First-principles data

GGA-PBE gives potassium chlorate(VII) (No. 121) a cell volume (Z = 2) of 220.8 Å³.
r2SCAN+rVV10 predicts that C14H17N3O3 (No. 2) has a unit cell volume of 611.2 Å³, a number of atoms in the cell of 74 and a volume per atom of 8.260 Å³.
GGA-PBE gives CoFeTi2Sb2 (No. 122) a conventional cell volume (24 atoms) of 415.7 Å³ and a volume per atom of 17.32 Å³.
r2SCAN+rVV10 predicts that CdZrFr2Po4 (No. 5) has a unit cell volume of 731.7 Å³ and a number of atoms in the cell of 16.